DFT-PBEsol gives KAlSe2 (I4/mcm, #140) a long-wavelength refractive index (mean over directions) of 2.260 and a birefringence (extraordinary less ordinary index) of 0.215.